First-principles data

Within r2SCAN, CoNiGa2 in Cmcm is found to have a quadrupole coupling size (Ni) of 0.737 MHz, a highest NQR line (Ni) of 0.403 MHz, a field gradient Vzz (Ga) of 0.64 ×10²¹ V/m², a field gradient's asymmetry (Ga) of 0.80, a quadrupole coupling size (Ga) of 2.65 MHz and a highest NQR line (Ga) of 1.46 MHz.
Ag2CuSbS4 in I-42m was studied in r2SCAN, where its quadrupole coupling size (S) equals 29.2 MHz and its highest NQR line (S) equals 14.8 MHz.
Within r2SCAN+U, Ba10CuRu4O20 in I4/m is found to have a quadrupole coupling size (Ru) of 77.5 MHz and a highest NQR line (Ru) of 20.8 MHz.
Within r2SCAN, BaGa2O4 in Ama2 is found to have a quadrupole coupling size (Ga) of 8.18 MHz and a highest NQR line (Ga) of 4.21 MHz.
Within r2SCAN+U, Cs2NiPd3F12 in C2/m is found to have a quadrupole coupling size (Ni) of 19.6 MHz and a highest NQR line (Ni) of 9.85 MHz.
Within r2SCAN, PtAl4B in I41/amd is found to have a quadrupole coupling size (B) of 0.230 MHz and a highest NQR line (B) of 0.115 MHz.
BiScNbO6 in P42nm was studied in r2SCAN, where its quadrupole coupling size (Sc) equals 13.5 MHz, its highest NQR line (Sc) equals 2.86 MHz, its field gradient Vzz (Nb) equals -6.00 ×10²¹ V/m², its field gradient's asymmetry (Nb) equals 0.85, its quadrupole coupling size (Nb) equals 46.4 MHz and its highest NQR line (Nb) equals 7.26 MHz.
Within r2SCAN+rVV10, K2Mg2Se2S in C2/m is found to have a quadrupole coupling size (Mg) of 5.16 MHz, a highest NQR line (Mg) of 1.48 MHz, a field gradient Vzz (Se) of -4.11 ×10²¹ V/m², a field gradient's asymmetry (Se) of 0.44, a field gradient Vzz (S) of 4.68 ×10²¹ V/m² and a field gradient's asymmetry (S) of 0.45.
Within r2SCAN+U, MgZnNiMnTi4O12 in P1 is found to have a quadrupole coupling size (Zn) of 6.20 MHz, a highest NQR line (Zn) of 1.78 MHz, a field gradient Vzz (Ni) of 0.41 ×10²¹ V/m², a field gradient's asymmetry (Ni) of 0.10, a quadrupole coupling size (Ni) of 1.59 MHz and a highest NQR line (Ni) of 0.795 MHz.
SrCaSe2 in R-3m was studied in r2SCAN+rVV10, where its quadrupole coupling size (Ca) equals 0.263 MHz, its highest NQR line (Ca) equals 0.056 MHz, its field gradient Vzz (Se) equals -0.13 ×10²¹ V/m² and its field gradient's asymmetry (Se) equals 0.00.
Within r2SCAN+rVV10, Rb5Au2OCl in Immm is found to have a quadrupole coupling size (Cl) of 3.04 MHz and a highest NQR line (Cl) of 1.53 MHz.
Within r2SCAN+rVV10, CsKCdI4 in P21/m is found to have a quadrupole coupling size (K) of 1.16 MHz, a highest NQR line (K) of 0.617 MHz, a field gradient Vzz (Cd) of 1.57 ×10²¹ V/m² and a field gradient's asymmetry (Cd) of 0.61.
RbCrMoF6 in C2/c was studied in r2SCAN+U, where its quadrupole coupling size (Cr) equals 26.5 MHz, its highest NQR line (Cr) equals 13.4 MHz, its field gradient Vzz (Mo) equals 4.04 ×10²¹ V/m², its field gradient's asymmetry (Mo) equals 0.34, its quadrupole coupling size (Mo) equals 2.15 MHz and its highest NQR line (Mo) equals 0.632 MHz.
C15H19ClN2OS in P-1 was studied in r2SCAN+rVV10, where its quadrupole coupling size (S) equals 34.2 MHz, its highest NQR line (S) equals 18.5 MHz, its field gradient Vzz (Cl) equals 34.5 ×10²¹ V/m², its field gradient's asymmetry (Cl) equals 0.13, its quadrupole coupling size (Cl) equals 68.2 MHz and its highest NQR line (Cl) equals 34.2 MHz.
Within r2SCAN+rVV10, C14H19NO in C2 is found to have a quadrupole coupling size (N) of 3.27 MHz and a highest NQR line (N) of 2.76 MHz.
Within r2SCAN, V8CrMn2 in C2/m is found to have a quadrupole coupling size (Mn) of 16.8 MHz and a highest NQR line (Mn) of 4.84 MHz.